Compound & Space group & Theory & Spectral bandwidth of optical hyperbolicity [eV] & Chroma in the L*a*b* color space & CIE 1976 lightness (L*) & CIELAB a* & b* value & Smallest eigenvalue of the plasma frequency tensor [eV] \\
\hline
Fe6 Ga1 & R-3m & r2SCAN & 0.00 & 4 & 78 & 1 & 4 & 5.07 \\
Co5 Ga6 Mn1 & Immm & r2SCAN & 0.00 & 7 & 75.1 & 0.00 & 7 & 1.54 \\
Al1 Mo2 Nb1 & P4_122 & r2SCAN & 0.00 & 2 & 79 & 1 & -1 & 2.22 \\
C5 Ta2 Zr4 & C2/m & r2SCAN & 0.00 & 5 & 73 & 1 & 5 & 3.37 \\